Formula, Space group, Case, Functional, Result
Ag₂Zn₂Fe(PO₄)₃, "Cc, monoclinic", -, DFT-PBEsol, formation energy per atom -1.69 eV/atom
Mo₄Co₂CuNi, "Pmm2, orthorhombic", "superlattice, 1/1 stacking", PET-OMat-S (machine-learned potential), volume per atom 13.2 Å^3/atom
Mg2RhIn5, Cmcm, -, DFT (r2SCAN), imaginary part of the interband dielectric function at 3 eV 12; imaginary part of the interband dielectric function at 5 eV 3.2
CuInTiSe₃, "P2₁/m, monoclinic", -, DFT (r2SCAN), fraction of incident sunlight absorbed by an opaque specimen 59 %; fraction of daylight transmitted by a 10-nm-thick film 31 %; spectral extent of optical hyperbolicity 0.00 eV; average interband ε₂ between 800 and 2500 nm 7.7